DFT results

strained cells' stresses (r²SCAN) gives H4PtSr2 [#139] (temperature: 600, bands: hse06, carriers: electrons, doping: 20) a longitudinal modulus M passed to AMSET of 79 GPa.
strained cells' stresses (r²SCAN) predicts that magnesium orthogermanate [#91] (temperature: 300, bands: hse06, carriers: electrons, doping: 19) has a longitudinal modulus M passed to AMSET of 282 GPa.